Computed values

Compound, Symmetry, Theory, Result
C6H24Ba2N2NiO24, P-1, r²SCAN+U+rVV10, Ni quadrupolar coupling magnitude 10.5 MHz; highest nuclear quadrupole resonance frequency of nickel 5.55 MHz; EFG tensor eigenvalue V_zz for N -0.39 ×10²¹ V/m²; η_Q(N) 0.69; N quadrupolar coupling magnitude 0.195 MHz; highest nuclear quadrupole resonance frequency of nitrogen 0.180 MHz
MnHCl3, P-1, r²SCAN+U+rVV10, H quadrupolar coupling magnitude 0.126 MHz; highest nuclear quadrupole resonance frequency of hydrogen 0.095 MHz